Simulation summary

DFT (r2SCAN) gives U3SrTl4O12 in Im-3m, cubic an electron density of states mass of 7.6 m_e, an effective density of conduction states at 300 K of 5.3e+20 per cm³, a distance to the next conduction band of 0.00 eV, a hole mass of 1.1 m_e, a hole density of states mass of 2.3 m_e and an effective density of valence states at 300 K of 8.8e+19 per cm³.